First-principles data

| crystal | symmetry | theory | remark | result |
|---|---|---|---|---|
| V3TaNb2C6 | P-6 | PET-OMat-S (machine-learned potential) | - | unit cell volume 136.0 Å³; number of atoms in the cell 12 |
| Zn₃PdIr₂ | Cmmm, No. 65 | hybrid DFT (HSE06) | - | volume of the conventional unit cell 164.5 Å³; number of atoms in the cell 12 |
| nickel titanium trioxide (NiTiO₃) | R3c, No. 161 | PET-OMat-S (machine-learned potential) | not the ground state | volume of the unit cell (hexagonal axes, Z = 6) 311.6 Å³; volume per atom 10.39 Å³ |
| In₃Mg₃Ba | Pmmn, No. 59 | DFT (r2SCAN) | - | cell volume V (14 atoms) 383.0 Å³; volume per atom 27.36 Å³ |
| Cu2AuAl | Fm-3m | DFT (r2SCAN) | - | cell volume 219.3 Å³; number of atoms in the cell 16 |
| AgLiPd₂Zr₂ | Amm2, No. 38 | BEEF-vdW | - | volume of the conventional unit cell (12 atoms) 218.3 Å³ |
| Al6P5As | P-4m2 | WC | - | unit-cell volume (Z = 1) 250.5 Å³ |
| KCsSiF₆ | F4̄3m, No. 216 | LAK | - | unit-cell volume 614.1 Å³; number of formula units Z 4 |
| AgInTe2 | I-42d | DFT (r2SCAN) | - | volume of the unit cell (16 atoms) 544.9 Å³ |
| Ir₂RbAs₂ | I4/mmm, No. 139 | DFT (LDA) | - | volume of the conventional unit cell 209.5 Å³; number of formula units Z 2 |
| joséite-B (Bi₄Te₂S) | - | vdW-DF3-opt2 | - | volume of the conventional unit cell (hexagonal axes, Z = 3) 679.4 Å³ |
| GaIn₅P₃Sb₃ | P3m1, No. 156 | optPBE-vdW | - | cell volume V 367.6 Å³; number of atoms in the cell 12 |
| TiCuNaF₆ | P312, No. 149 | PET-MAD-S 1.6 (machine-learned potential) | - | conventional cell volume (Z = 1) 109.3 Å³; volume per atom 12.15 Å³ |
| HgPb3Se4 | P-43m | PET-OMAD-S (machine-learned potential) | - | conventional cell volume (Z = 1) 288.5 Å³ |
| Zn₃Co₃As₂ | Pmm2, No. 25 | MACE-MPA-0 (machine-learned potential) | - | unit-cell volume (8 atoms) 115.6 Å³; volume per atom 14.45 Å³ |
| ScAl2P6 | P6/mmm | DFT-PBEsol | - | unit cell volume 156.2 Å³; number of formula units Z 1 |
| RuOF | P2₁/c, No. 14 | DFT (r2SCAN) | - | conventional cell volume (Z = 4) 132.1 Å³ |
| Al₂NbZr₃C₂ | P6̄m2, No. 187 | MACE-MPA-0 (machine-learned potential) | - | conventional cell volume 265.9 Å³; number of atoms in the cell 16; volume per atom 16.62 Å³ |
| Sn₄Se₃S₅ | Cm, No. 8 | r²SCAN+rVV10 | - | conventional cell volume 585.1 Å³; number of atoms in the cell 24 |
| Nb₄Ba₅O₁₅ | P3̄m1, No. 164 | hybrid DFT (HSE06) | - | cell volume 342.5 Å³; number of atoms in the cell 24 |
| β-Hg₃K₂Ge₂S₈ | - | r²SCAN+rVV10 | - | cell volume 767.7 Å³; number of formula units Z 2 |
| Pt8Ag3PdGe4 | Cm | DFT (r2SCAN) | - | unit cell volume (Z = 2) 508.2 Å³ |
| RuNb₃ | P4/mmm, No. 123 | mBEEF | - | unit cell volume 65.93 Å³; number of formula units Z 1 |
| Pb₂NCl | R3̄m, No. 166 | optB88-vdW | - | volume of the conventional unit cell (hexagonal axes, Z = 3) 273.8 Å³ |
| CdHg₂Se₃ | Cc, No. 9 | r²SCAN+rVV10 | - | unit cell volume (Z = 4) 691.2 Å³ |
| Sn₂TiHfC₄ | P3m1, No. 156 | r²SCAN+D3(BJ) | - | volume of the conventional unit cell (8 atoms) 121.5 Å³; volume per atom 15.19 Å³ |
| HfTi₂Sr₃O₉ | P4/mmm, No. 123 | DFT-PBE | - | volume of the unit cell 194.4 Å³; number of atoms in the cell 15 |
| GaCuBe₂Se₄ | I4̄2m, No. 121 | hybrid DFT (HSE06) | - | cell volume V 311.7 Å³; number of atoms in the cell 16 |
| Al₃InAs₃P | Amm2, No. 38 | SevenNet-l3i5 (machine-learned potential) | - | volume of the conventional unit cell (16 atoms) 386.3 Å³ |
| Zn2STe | P3m1 | Stillinger-Weber (force field) | - | volume of the unit cell 97.11 Å³; number of formula units Z 1; volume per atom 24.28 Å³ |
| Pb₂SSe | P4/nmm, No. 129 | DFT (LDA) | - | volume of the unit cell 209.0 Å³; number of formula units Z 2 |
| CdZnPb2As4 | I-4 | DFT (r2SCAN) | - | volume of the unit cell (16 atoms) 453.1 Å³; volume per atom 28.32 Å³ |